Compound & Space group & System & Theory & Remark & Result \\
\hline
Ag$_3$PS$_4$(100) on an AlAs(110) substrate & - & - & r2SCAN+rVV10 with HSE06 band edges & - & VBM of Ag$_3$PS$_4$ relative to AlAs -1.01 eV; CBM of Ag$_3$PS$_4$ relative to AlAs -0.697 eV \\
SnNa$_4$Si$_2$Se$_6$ & C2, No. 5 & - & HSE06 & - & computed electronic band gap 2.3 eV \\
Zn$_2$MgTe$_3$ & Cc, No. 9 & - & HSE06+D3 & - & V/N 29 A^3/atom \\
Fe$_4$Li$_2$O$_3$F$_8$ & P$\bar{1}$, No. 2 & - & r2SCAN+U shifted to the HSE06 gap & - & RI at 589 nm (17° from the c axis) 1.69; n(589 nm) nearly ⊥ bc 1.78; refractive index n at 3° from [010] (λ = 589 nm) 1.87 \\
Ti2Nb3CrN6 & P3m1 & - & PBEsol+DMFT & - & largest paramagnetic-state d-shell local moment at long times 2.052 μB; largest instantaneous d-electron local moment 2.537 μB \\
Co$_2$P$_2$O$_7$ (cobalt pyrophosphate) & P2$_1$/c, No. 14 & - & r2SCAN+U & - & shear modulus μ 56 GPa; Young's modulus E 144 GPa \\
SnCdPbTe$_3$ & P3m1, No. 156 & +3.6% (0001) biaxial strain & vdW-DF3-opt2 & - & V/N 32 A^3/atom \\
UFeCsN$_3$ & P2$_1$/m, No. 11 & - & r²SCAN & - & electron effective mass 13.00 m_e \\
Ir$_2$Ti & Cmmm, No. 65 & - & PBEsol & without LO-TO splitting & highest optical phonon frequency at Γ 312 cm^-1 \\
normal spinel magnesium gallate & - & - & LDA & doubtful: it includes the strain energy of another functional's geometry & E$_{form}$ -2.5 eV/atom \\
ScRh3 & Pm-3m & - & RPBE & - & magnetic moment 0.0 μB per atom \\
PtPdMgSc & F$\bar{4}$3m, No. 216 & - & r²SCAN & - & E$_{form}$ -1.0 eV/atom \\
Al$_2$In$_4$N$_5$P & P3m1, No. 156 & - & PBEsol & - & V/N 15 A^3/atom \\
Ba$_4$KB$_3$N$_6$ & Im$\bar{3}$m, No. 229 & - & r²SCAN & - & E$_{form}$ -1.2 eV/atom \\
(100)-oriented Al$_{10}$V surface & Fd$\bar{3}$m, No. 227 & top layer a half-occupied layer of Al, then 2 Al & r²SCAN & - & azimuthally averaged tensile surface stress 2.1 N/m \\
(001)-oriented Al$_2$CuAgSe$_4$ surface & I$\bar{4}$2m, No. 121 & top layer Cu (out of AgCu), then 2 Se, from the bulk band edges & r²SCAN & - & valence band maximum below the vacuum level 4.9 eV \\